DFT results

Within r2SCAN, AlZrSbO<sub>6</sub> [P4<sub>2</sub>nm] is found to have a frequency of the most intense IR-active phonon of 606 cm⁻¹, an integrated molar absorption coefficient of the strongest IR band of 1466 km/mol, a combined IR intensity of all vibrational modes of 9285 km/mol and a highest LO frequency of the IR-active modes of 808 cm⁻¹.
Within r2SCAN+U, Ni3B7O13I [F-43c] is found to have a rigidity modulus of 99.8 GPa, a Young's modulus of 251 GPa, a Poisson's ratio ν of 0.26, a D<sub>calc</sub> of 4.45 g/cm³, an incompressibility K of 171 GPa and a universal anisotropic index of 0.21.
Fr<sub>2</sub>LiCrCl<sub>6</sub> [P-3m1] was studied in r2SCAN+U+rVV10, where its net spin moment equals 0.00 μB per atom.
Valence-band holes in AgRhSe<sub>2</sub> [R-3m] was studied in HSE06 with spin–orbit coupling, where its S (900 K, doping 1e+18 cm⁻³) equals -279 uV/K, its S (900 K, doping 1e+19 cm⁻³) equals 342 uV/K, its S (900 K, doping 1e+20 cm⁻³) equals 281 uV/K and its S (900 K, doping 1e+21 cm⁻³) equals 126 uV/K.
Within HSE06, a W-for-Ta substitution in Aurivillius-phase strontium bismuth tantalum oxide [Cmc2<sub>1</sub>] (remark: further charges may be stable) is found to have a zero-phonon line energy E<sub>ZPL</sub> for capture of a hole by the defect with charge 0 of 3.11 eV, a Franck–Condon shift for hole capture at charge 0 of 0.87 eV, an average phonon energy ⟨ħω⟩ for hole trapping at a defect of charge 0 of 91 meV, a lower-bound Huang-Rhys factor for capture of a hole by the defect with charge 0 of 9.5 and a luminescence peak if a centre of charge 0 captures a hole radiatively of 2.24 eV.
Within PBEsol, TiMoGe [P4/nmm] is found to have a computed E<sub>gap</sub> of 0.00 eV.
Within r2SCAN, interstitial B in LaPt3Al2 [P6/mmm] (remark: sensitive to the k-mesh) is found to have a single-atom boron binding energy in the host of -2.03 eV.
Within r2SCAN+rVV10, CsK<sub>2</sub>ScI<sub>6</sub> [R3] is found to have a mean energy of the filled iodine 5p states measured from the valence band edge of -0.95 eV.
TaMnRu<sub>2</sub> [P4/mmm] was studied in r2SCAN with spin–orbit coupling, where its magnetocrystalline anisotropy constant equals -2.52 MJ/m³, its MCA energy equals -0.92 meV per magnetic atom and its magnetization due to electron spin equals 0.79 T.
Ca<sub>2</sub>ZnBiSb [Cmc2<sub>1</sub>] (for T = 300 K) was studied in r2SCAN+rVV10, where its lattice thermal conductivity along the a axis equals 1.7 W/mK, its κ<sub>L</sub> along b equals 0.89 W/mK and its LTC along the c-axis equals 1.0 W/mK.
Within HSE06, Tl<sub>3</sub>SbS<sub>4</sub> [P-1] is found to have an electronic part of the relative permittivity (ε<sub>el</sub>) of 7.11, a refraction index of 2.67, a double refraction of 0.069, a sub-gap reflectivity R of 0.207 and an electronic dipole polarizability of 35.3 Å³ per formula unit.
Electrons as charge carriers in In<sub>2</sub>GeSe<sub>4</sub> [C2/m] was studied in HSE06 with spin–orbit coupling, where its S (600 K, doping 1e+18 cm⁻³) equals -488 uV/K, its S (600 K, doping 1e+19 cm⁻³) equals -356 uV/K, its S (600 K, doping 1e+20 cm⁻³) equals -178 uV/K and its S (600 K, doping 1e+21 cm⁻³) equals -54 uV/K.